r2SCAN run on SiGe (P3m1) finished: minimum optical phonon frequency ω_min at the Γ point (imaginary modes negative) = 71.24 cm-1
PET-MAD-S 1.6 (machine-learned potential) run on In3Al2Sb2As3 (R3m), under uniaxial strain of -2% in the [1-100] direction finished: minimum optical phonon frequency ω_min at the Γ point (imaginary modes negative) = 29.42 cm-1
PBEsol run on Li2CdSnTe3Se (Cm) finished: minimum optical phonon frequency ω_min at the Γ point (imaginary modes negative) = 37.85 cm-1
r2SCAN run on Nb2RuNi (P4/mmm), in the unit cell of W2RuNi finished: minimum optical phonon frequency ω_min at the Γ point (imaginary modes negative) = 130.8 cm-1
PBEsol run on Li2InAlSeS3 (P1), -1.6% isotropic strain within the (001) plane finished: minimum optical phonon frequency ω_min at the Γ point (imaginary modes negative) = 80.78 cm-1
MACE-MPA-0 (machine-learned potential) run on PbMg3TeSSe2 (Cm) finished: minimum optical phonon frequency ω_min at the Γ point (imaginary modes negative) = 51.42 cm-1
PBEsol run on MgZrAg (P4/nmm) finished: minimum optical phonon frequency ω_min at the Γ point (imaginary modes negative) = 79.75 cm-1, phonon-limited basal-plane resistivity at 300 K = 9.956 μΩ·cm, phonon-limited electrical resistivity ρc at 300 K = 13.91 μΩ·cm, electron-phonon mass enhancement parameter λ = 0.222, electron mean free path (EMFP) at 300 K = 16.12 nm
LDA run on fluorite-type purple plague finished: minimum optical phonon frequency ω_min at the Γ point (imaginary modes negative) = 235.0 cm-1
PET-OMat-S (machine-learned potential) run on In3GaAlP5 (Cm) finished: minimum optical phonon frequency ω_min at the Γ point (imaginary modes negative) = 61.55 cm-1
PBEsol run on ZrTi4NbN6 (P3m1) finished: minimum optical phonon frequency ω_min at the Γ point (imaginary modes negative) = 110.9 cm-1
SevenNet-l3i5 (machine-learned potential) run on hcp Co (P63/mmc) finished: minimum optical phonon frequency ω_min at the Γ point (imaginary modes negative) = 128.2 cm-1
HSE06 run on cobalt disilicide (I4/mcm), at 3 GPa finished: minimum optical phonon frequency ω_min at the Γ point (imaginary modes negative) = 202.6 cm-1
PET-OMat-S+D3(BJ) (machine-learned potential) run on hexagonal close-packed argon finished: minimum optical phonon frequency ω_min at the Γ point (imaginary modes negative) = 28.87 cm-1
PET-OMat-S (machine-learned potential) run on SrCa2Tl2As4 (C2/m), on the lattice of SrCa2In2As4 finished: minimum optical phonon frequency ω_min at the Γ point (imaginary modes negative) = 39.53 cm-1
PET-MAD-S 1.6 (machine-learned potential) run on BaMg4Ge2Si (P4/mmm) finished: minimum optical phonon frequency ω_min at the Γ point (imaginary modes negative) = 79.02 cm-1
PBEsol run on La2AgCu (Fm-3m) finished: minimum optical phonon frequency ω_min at the Γ point (imaginary modes negative) = 66.59 cm-1